Simulation summary

* CaCu2O2 (Pnma): HSE06 hybrid DFT aa component of the lattice thermal conductivity tensor at room temperature (phonon Boltzmann equation, DFT-HSE06) 3.53 W/(m·K), lattice contribution to the thermal conductivity along b at room temperature (Boltzmann transport, HSE06 hybrid functional) 3.70 W/(m·K), HSE06 κph(300 K) along the crystallographic c axis from the Peierls–Boltzmann equation 3.70 W/(m·K), MFP below which phonons contribute 50% of κ_lat at room temperature (HSE06, BTE) 25.5 nm, κL,avg (300 K, isotopically pure, BTE, HSE06) 3.68 W/(m·K), four-phonon scattering fraction for heat-carrying phonons at room temperature (BTE, HSE06) 14.4 %